{"compound": "YPtCuIn", "space_group": "F-43m", "method": "DFT-r2SCAN", "unscreened plasma energy of free electrons [eV]": 5.53, "lowest plasmon [eV]": 12.46, "plasmonic quality −ε1/ε2 at 633 nm": 1.0, "sunlight absorbed by an opaque piece [%]": 35, "daylight through a 10 nm film [%]": 47, "mean interband ε2 from 800 to 2500 nm": 34}
{"compound": "Mg3Pd4Ga", "space_group": "I4/mmm", "method": "DFT-r2SCAN", "unscreened plasma energy of free electrons [eV]": 6.90, "least unscreened plasma energy over polarisations [eV]": 6.51, "lowest plasmon [eV]": 15.49, "plasmonic quality −ε1/ε2 at 633 nm": 1.3, "sunlight absorbed by an opaque piece [%]": 26, "daylight through a 10 nm film [%]": 49}
{"compound": "Sr2Au3Al", "space_group": "Pmm2", "method": "DFT-r2SCAN", "unscreened plasma energy of free electrons [eV]": 4.59, "least unscreened plasma energy over polarisations [eV]": 3.77, "lowest plasmon [eV]": 8.26, "plasmonic quality −ε1/ε2 at 633 nm": 0.93, "sunlight absorbed by an opaque piece [%]": 34, "daylight through a 10 nm film [%]": 47}
{"compound": "TiV4W3", "space_group": "P4/mmm", "method": "DFT-r2SCAN", "unscreened plasma energy of free electrons [eV]": 6.37, "lowest plasmon [eV]": 11.51, "sunlight absorbed by an opaque piece [%]": 37, "daylight through a 10 nm film [%]": 20, "width of hyperbolic range [eV]": 0.00, "mean interband ε2 from 800 to 2500 nm": 37}
{"compound": "Cr2MnFe", "space_group": "Pmmm", "method": "DFT-r2SCAN", "unscreened plasma energy of free electrons [eV]": 3.12, "least unscreened plasma energy over polarisations [eV]": 2.10, "lowest plasmon [eV]": 11.68, "sunlight absorbed by an opaque piece [%]": 47, "daylight through a 10 nm film [%]": 16, "width of hyperbolic range [eV]": 0.00}
{"compound": "YHf2Ga2", "space_group": "P4/mbm", "method": "DFT-r2SCAN", "unscreened plasma energy of free electrons [eV]": 4.16, "least unscreened plasma energy over polarisations [eV]": 3.14, "lowest plasmon [eV]": 14.74, "plasmonic quality −ε1/ε2 at 633 nm": 0.04, "sunlight absorbed by an opaque piece [%]": 45, "daylight through a 10 nm film [%]": 38}
{"compound": "Y4PS3", "space_group": "I4/mmm", "method": "DFT-r2SCAN", "unscreened plasma energy of free electrons [eV]": 5.48, "least unscreened plasma energy over polarisations [eV]": 4.33, "lowest plasmon [eV]": 2.37, "width of clear window above plasmon [eV]": 0.27, "plasmonic quality −ε1/ε2 at 633 nm": 3.0, "sunlight absorbed by an opaque piece [%]": 32}
{"compound": "Zr3RhSe", "space_group": "Cmcm", "method": "DFT-r2SCAN", "unscreened plasma energy of free electrons [eV]": 2.92, "least unscreened plasma energy over polarisations [eV]": 2.14, "lowest plasmon [eV]": 16.54, "plasmonic quality −ε1/ε2 at 633 nm": 0.05, "sunlight absorbed by an opaque piece [%]": 45, "daylight through a 10 nm film [%]": 28}